LaCuZn11 (space group C2/m, no. 12) was studied in DFT-r2SCAN, where its La 5d electron count per atom (filled states) equals 3.5, its mean energy of the filled lanthanum 5d states measured from the Fermi level equals -2.10 eV, its La 4f electron count per atom (filled states) equals 0.2, its mean energy of the filled lanthanum 4f states measured from the Fermi level equals -1.90 eV, its Cu 3d electron count per atom (filled states) equals 9.8 and its mean energy of the filled copper 3d states measured from the Fermi level equals -3.37 eV. Within DFT-r2SCAN, NaSb(PO4)2 (space group C2/m) is found to have an O 2p electron count per atom (filled states) of 5.0 and an O 2p-band center vs. VBM (occupied states) of -3.21 eV. Within r2SCAN+rVV10, SrZrSb2 (space group R3m) is found to have a Zr 4d electron count per atom (filled states) of 2.9, a mean energy of the filled zirconium 4d states measured from the Fermi level of -2.41 eV, a Sb 5s electron count per atom (filled states) of 1.7, a mean energy of the filled antimony 5s states measured from the Fermi level of -9.17 eV, a Sb 5p electron count per atom (filled states) of 4.1 and a mean energy of the filled antimony 5p states measured from the Fermi level of -2.35 eV. GdRu3B2 (space group P6/mmm) was studied in DFT-r2SCAN, where its B 2p electron count per atom (filled states) equals 2.3 and its mean energy of the filled boron 2p states measured from the Fermi level equals -3.80 eV. Within DFT-r2SCAN, Sc4C2BiS (space group P-6m2, no. 187) is found to have a Sc 3d electron count per atom (filled states) of 1.7, a mean energy of the filled scandium 3d states measured from the Fermi level of -2.91 eV, a C 2p electron count per atom (filled states) of 3.5, a mean energy of the filled carbon 2p states measured from the Fermi level of -2.25 eV, a Bi 6s electron count per atom (filled states) of 1.8 and a mean energy of the filled bismuth 6s states measured from the Fermi level of -11.42 eV. Within DFT-r2SCAN, La6Zn2In (space group Immm, no. 71) is found to have a La 5d electron count per atom (filled states) of 2.3, a mean energy of the filled lanthanum 5d states measured from the Fermi level of -1.10 eV, a La 4f electron count per atom (filled states) of 0.1, a mean energy of the filled lanthanum 4f states measured from the Fermi level of -0.72 eV, a Zn 3d electron count per atom (filled states) of 9.9 and a mean energy of the filled zinc 3d states measured from the Fermi level of -7.16 eV. Within r2SCAN+rVV10, Pb3(XeF2)11(PF6)6 (space group C2/m, no. 12) is found to have a Pb 6s electron count per atom (filled states) of 1.9, a Pb 6s-band center vs. VBM (occupied states) of -3.71 eV, a Pb 6p electron count per atom (filled states) of 0.6, a Pb 6p-band center vs. VBM (occupied states) of -3.87 eV, a P 3p electron count per atom (filled states) of 0.8 and a P 3p-band center vs. VBM (occupied states) of -5.72 eV. Within DFT-r2SCAN, YCo2AsN (space group Cmcm, no. 63) is found to have an Y 4d electron count per atom (filled states) of 1.8, a mean energy of the filled yttrium 4d states measured from the Fermi level of -3.37 eV, a Co 3d electron count per atom (filled states) of 7.8, a mean energy of the filled cobalt 3d states measured from the Fermi level of -2.32 eV, an As 4s electron count per atom (filled states) of 1.5 and a mean energy of the filled arsenic 4s states measured from the Fermi level of -12.71 eV. Within r2SCAN+rVV10, CsAgYBr6 (space group C2) is found to have a Cs 5p electron count per atom (filled states) of 6.0, a Cs 5p-band center vs. VBM (occupied states) of -6.98 eV, an Ag 4d electron count per atom (filled states) of 9.6, an Ag 4d-band center vs. VBM (occupied states) of -3.27 eV, an Y 4d electron count per atom (filled states) of 1.7 and a Br 4p electron count per atom (filled states) of 5.5. Within DFT-r2SCAN, Y3RuPt2In2Sn (space group Amm2, no. 38) is found to have an Y 4d electron count per atom (filled states) of 2.0, a mean energy of the filled yttrium 4d states measured from the Fermi level of -2.60 eV, a Ru 4d electron count per atom (filled states) of 7.5, a mean energy of the filled ruthenium 4d states measured from the Fermi level of -1.85 eV, a Pt 5d electron count per atom (filled states) of 9.0 and a mean energy of the filled platinum 5d states measured from the Fermi level of -3.40 eV. Within DFT-r2SCAN, Ti6MnFe (space group I4/mmm, no. 139) is found to have a Ti 3d electron count per atom (filled states) of 3.0, a mean energy of the filled titanium 3d states measured from the Fermi level of -1.47 eV, a Mn 3d electron count per atom (filled states) of 6.1, a mean energy of the filled manganese 3d states measured from the Fermi level of -1.49 eV, a Fe 3d electron count per atom (filled states) of 7.0 and a mean energy of the filled iron 3d states measured from the Fermi level of -1.91 eV. C14H18CuIN4S2 (space group C2/c, no. 15) was studied in r2SCAN+rVV10, where its C 2p electron count per atom (filled states) equals 2.7, its C 2p-band center vs. VBM (occupied states) equals -6.06 eV, its S 3p electron count per atom (filled states) equals 3.8, its S 3p-band center vs. VBM (occupied states) equals -3.67 eV, its I 5p electron count per atom (filled states) equals 5.6 and its I 5p-band center vs. VBM (occupied states) equals -1.38 eV. Fe2CoGaN (space group P4/mmm) was studied in DFT-r2SCAN, where its Fe 3d electron count per atom (filled states) equals 6.7, its mean energy of the filled iron 3d states measured from the Fermi level equals -2.83 eV, its Co 3d electron count per atom (filled states) equals 7.8, its mean energy of the filled cobalt 3d states measured from the Fermi level equals -2.51 eV, its Ga 4s electron count per atom (filled states) equals 1.3 and its mean energy of the filled gallium 4s states measured from the Fermi level equals -8.06 eV. La3Ag5Al6 (space group Pmmn, no. 59) was studied in DFT-r2SCAN, where its La 5d electron count per atom (filled states) equals 2.4, its mean energy of the filled lanthanum 5d states measured from the Fermi level equals -2.20 eV, its La 4f electron count per atom (filled states) equals 0.1, its mean energy of the filled lanthanum 4f states measured from the Fermi level equals -1.74 eV, its Ag 4d electron count per atom (filled states) equals 9.7 and its mean energy of the filled silver 4d states measured from the Fermi level equals -5.41 eV. BaCm2O4 (space group Pnma) was studied in DFT-r2SCAN, where its Ba 5p electron count per atom (filled states) equals 5.9, its Ba 5p-band center vs. VBM (occupied states) equals -11.96 eV, its per-atom curium 6d orbital population (occupied states) equals 1.2, its centre of the filled Cm 6d band with respect to the valence band maximum equals -3.07 eV, its per-atom curium 5f orbital population (occupied states) equals 7.1 and its centre of the filled Cm 5f band with respect to the valence band maximum equals -1.15 eV. NH4La(C2O4)2 (space group P2_1/c, no. 14) was studied in r2SCAN+rVV10, where its N 2p electron count per atom (filled states) equals 4.2, its N 2p-band center vs. VBM (occupied states) equals -7.10 eV, its H 1s electron count per atom (filled states) equals 0.5, its H 1s-band center vs. VBM (occupied states) equals -7.21 eV, its La 5d electron count per atom (filled states) equals 1.1 and its La 5d-band center vs. VBM (occupied states) equals -3.83 eV. BaPt4In (space group F-43m) was studied in DFT-r2SCAN, where its Ba 5p electron count per atom (filled states) equals 5.9, its mean energy of the filled barium 5p states measured from the Fermi level equals -12.63 eV, its Pt 5d electron count per atom (filled states) equals 9.1, its mean energy of the filled platinum 5d states measured from the Fermi level equals -2.82 eV, its In 5s electron count per atom (filled states) equals 1.6 and its mean energy of the filled indium 5s states measured from the Fermi level equals -4.52 eV. Ba12Zn5In (space group Immm, no. 71) was studied in DFT-r2SCAN, where its Ba 5p electron count per atom (filled states) equals 6.0, its mean energy of the filled barium 5p states measured from the Fermi level equals -14.48 eV, its Zn 3d electron count per atom (filled states) equals 10, its mean energy of the filled zinc 3d states measured from the Fermi level equals -7.23 eV, its In 5s electron count per atom (filled states) equals 1.8 and its mean energy of the filled indium 5s states measured from the Fermi level equals -4.83 eV. Y2RhPt (space group Amm2, no. 38) was studied in DFT-r2SCAN, where its Y 4d electron count per atom (filled states) equals 1.9, its mean energy of the filled yttrium 4d states measured from the Fermi level equals -2.57 eV, its Rh 4d electron count per atom (filled states) equals 8.5, its mean energy of the filled rhodium 4d states measured from the Fermi level equals -2.17 eV, its Pt 5d electron count per atom (filled states) equals 9.0 and its mean energy of the filled platinum 5d states measured from the Fermi level equals -3.61 eV. C14H12O2Se (space group C2/c, no. 15) was studied in r2SCAN+rVV10, where its Se 4p electron count per atom (filled states) equals 2.9 and its Se 4p-band center vs. VBM (occupied states) equals -4.31 eV. Cu3Se2Cl (space group Cc) was studied in DFT-r2SCAN, where its Cu 3d electron count per atom (filled states) equals 9.6, its mean energy of the filled copper 3d states measured from the Fermi level equals -2.21 eV, its Se 4p electron count per atom (filled states) equals 4.8, its mean energy of the filled selenium 4p states measured from the Fermi level equals -3.22 eV, its Cl 3p electron count per atom (filled states) equals 5.6 and its mean energy of the filled chlorine 3p states measured from the Fermi level equals -4.83 eV. Within DFT-r2SCAN, Ir3ZnIn2 (space group P4/mmm) is found to have an Ir 5d electron count per atom (filled states) of 8.3, a mean energy of the filled iridium 5d states measured from the Fermi level of -2.66 eV, a Zn 3d electron count per atom (filled states) of 10, a mean energy of the filled zinc 3d states measured from the Fermi level of -7.14 eV, an In 5s electron count per atom (filled states) of 1.0 and a mean energy of the filled indium 5s states measured from the Fermi level of -7.30 eV. Hf2In4Ga (space group P4/mbm, no. 127) was studied in DFT-r2SCAN, where its Ga 4s electron count per atom (filled states) equals 1.1, its mean energy of the filled gallium 4s states measured from the Fermi level equals -6.26 eV, its Ga 4p electron count per atom (filled states) equals 2.1 and its mean energy of the filled gallium 4p states measured from the Fermi level equals -3.00 eV. Within DFT-r2SCAN, SrMnPu2N4 (space group Cmcm) is found to have a N 2p electron count per atom (filled states) of 4.1 and a N 2p-band center vs. VBM (occupied states) of -3.07 eV. La3Pt4Zn4 (space group Immm) was studied in DFT-r2SCAN, where its La 5d electron count per atom (filled states) equals 2.3, its mean energy of the filled lanthanum 5d states measured from the Fermi level equals -2.97 eV, its La 4f electron count per atom (filled states) equals 0.2, its mean energy of the filled lanthanum 4f states measured from the Fermi level equals -2.25 eV, its Pt 5d electron count per atom (filled states) equals 9.1 and its mean energy of the filled platinum 5d states measured from the Fermi level equals -3.34 eV. Within DFT-r2SCAN, BaNb2O3(PO4)2 (space group R-3c, no. 167) is found to have a Ba 5p electron count per atom (filled states) of 6.0, a Ba 5p-band center vs. VBM (occupied states) of -10.15 eV, a Nb 4d electron count per atom (filled states) of 2.5, a Nb 4d-band center vs. VBM (occupied states) of -4.03 eV, a P 3p electron count per atom (filled states) of 1.0 and a P 3p-band center vs. VBM (occupied states) of -4.88 eV. Cs2SnAs2Te6 (space group P-3, no. 147) was studied in r2SCAN+rVV10, where its As 4s electron count per atom (filled states) equals 1.8, its As 4s-band center vs. VBM (occupied states) equals -10.86 eV, its As 4p electron count per atom (filled states) equals 3.2, its As 4p-band center vs. VBM (occupied states) equals -3.42 eV, its Te 5s electron count per atom (filled states) equals 1.8 and its Te 5s-band center vs. VBM (occupied states) equals -10.46 eV. Within r2SCAN+rVV10, Sc5SnTe5 (space group C2/m) is found to have a Sc 3d electron count per atom (filled states) of 1.8, a mean energy of the filled scandium 3d states measured from the Fermi level of -2.82 eV, a Sn 5s electron count per atom (filled states) of 1.5, a mean energy of the filled tin 5s states measured from the Fermi level of -7.75 eV, a Sn 5p electron count per atom (filled states) of 3.4 and a mean energy of the filled tin 5p states measured from the Fermi level of -2.08 eV. Within DFT-r2SCAN, Zr3Ni2Pt2As4 (space group Pm, no. 6) is found to have a Zr 4d electron count per atom (filled states) of 3.1, a mean energy of the filled zirconium 4d states measured from the Fermi level of -3.13 eV, a Ni 3d electron count per atom (filled states) of 8.9, a mean energy of the filled nickel 3d states measured from the Fermi level of -2.38 eV, a Pt 5d electron count per atom (filled states) of 8.9 and a mean energy of the filled platinum 5d states measured from the Fermi level of -3.99 eV. Within DFT-r2SCAN, CaPdPtIn2 (space group P4/nmm) is found to have a Pd 4d electron count per atom (filled states) of 9.4, a mean energy of the filled palladium 4d states measured from the Fermi level of -3.03 eV, a Pt 5d electron count per atom (filled states) of 9.2, a mean energy of the filled platinum 5d states measured from the Fermi level of -3.26 eV, an In 5s electron count per atom (filled states) of 1.3 and a mean energy of the filled indium 5s states measured from the Fermi level of -5.87 eV. Within r2SCAN+U, rhodonite (CaMn4Si5O15) is found to have a Mn 3d electron count per atom (filled states) of 5.2, a Mn 3d-band center vs. VBM (occupied states) of -2.33 eV, a Si 3p electron count per atom (filled states) of 0.9, a Si 3p-band center vs. VBM (occupied states) of -5.92 eV, an O 2p electron count per atom (filled states) of 5.2 and an O 2p-band center vs. VBM (occupied states) of -4.24 eV. AgTeSe4 (space group P2/c, no. 13) was studied in r2SCAN+rVV10, where its Ag 4d electron count per atom (filled states) equals 9.8, its mean energy of the filled silver 4d states measured from the Fermi level equals -3.75 eV, its Te 5s electron count per atom (filled states) equals 2.0, its mean energy of the filled tellurium 5s states measured from the Fermi level equals -11.25 eV, its Te 5p electron count per atom (filled states) equals 3.6 and its mean energy of the filled tellurium 5p states measured from the Fermi level equals -3.51 eV.